Formula; Space group; Method; Remark; Result
Nb3TaVN5; Cm; GGA-PBEsol; -; volume of the conventional unit cell (20 atoms) 204.4 Å³
Gd3Y5O12; P1; r2SCAN meta-GGA; -; volume of the conventional unit cell (40 atoms) 609.2 Å³
Ta5W3; P4/mmm; r2SCAN meta-GGA; -; "volume of the conventional unit cell 136.9 Å³; number of formula units Z 1; volume per atom 17.11 Å³"
Mn2IrAl; Pnma; r2SCAN meta-GGA; -; volume of the conventional unit cell (16 atoms) 223.8 Å³
SrPdP; P63/mmc; r²SCAN+rVV10; -; volume of the conventional unit cell (6 atoms) 130.6 Å³
VCd3; Pm-3m; MS0; doubtful: the cell isn't fully relaxed; "volume of the conventional unit cell (4 atoms) 76.72 Å³; volume per atom 19.18 Å³"
Al2SiO5; Cmcm; PET-MAD-S 1.6+D3(BJ) (machine-learned potential); -; volume of the conventional unit cell (Z = 4) 292.6 Å³
Rb3Cu2F7; I4/mmm; r²SCAN+U; -; volume of the conventional unit cell (24 atoms) 372.7 Å³
Ti47MoIn16; Cm; r2SCAN meta-GGA; -; "volume of the conventional unit cell 2337 Å³; number of atoms in the cell 128"
YSbSe3; P21/m; r2SCAN meta-GGA; -; "volume of the conventional unit cell 294.8 Å³; number of atoms in the cell 10"
NaAsF4; R-3m; DFT-LDA; -; "volume of the conventional unit cell (hexagonal axes, 18 atoms) 213.8 Å³; volume per atom 11.88 Å³"
Am2O2Cl; P-3m1; r2SCAN meta-GGA; -; "volume of the conventional unit cell 97.40 Å³; number of formula units Z 1"
Mg2FeGaMo2O8; Imm2; r²SCAN+U; -; volume of the conventional unit cell (28 atoms) 310.5 Å³
V6IrSn; Pm-3; r2SCAN meta-GGA; -; "volume of the conventional unit cell 113.5 Å³; number of atoms in the cell 8; volume per atom 14.19 Å³"
CrTiSiC3; P3m1; HSE06 hybrid DFT; -; "volume of the conventional unit cell 69.17 Å³; number of atoms in the cell 6"
Tl3NbS4; I-43m; r2SCAN meta-GGA; -; volume of the conventional unit cell (Z = 2) 462.1 Å³
MgLa2Zn; P4/mmm; GGA-PBEsol; -; "volume of the conventional unit cell 109.4 Å³; number of formula units Z 1; volume per atom 27.35 Å³"
Hf2ZnBi2; Immm; GGA-PBE; -; "volume of the conventional unit cell 242.0 Å³; number of formula units Z 2; volume per atom 24.20 Å³"
GeSb2Se2Te2; R-3m; r2SCAN meta-GGA; -; "volume of the conventional unit cell (hexagonal axes) 563.7 Å³; number of atoms in the cell 21"
NiMo2N3; P-31m; r2SCAN meta-GGA; -; volume of the conventional unit cell (24 atoms) 230.6 Å³
BiSb3; R-3m; optB86b-vdW; -; volume of the conventional unit cell (hexagonal axes, 24 atoms) 779.3 Å³
Pb2BrI3; P3m1; PBE+D3(BJ); -; "volume of the conventional unit cell (6 atoms) 241.5 Å³; volume per atom 40.26 Å³"
ordered Hf0.5Ti0.5O2; P-4m2; SevenNet-l3i5 (machine-learned potential); -; "volume of the conventional unit cell (6 atoms) 64.04 Å³; volume per atom 10.67 Å³"
CaY4Se7; Cm; DFT-LDA; -; volume of the conventional unit cell (24 atoms) 590.0 Å³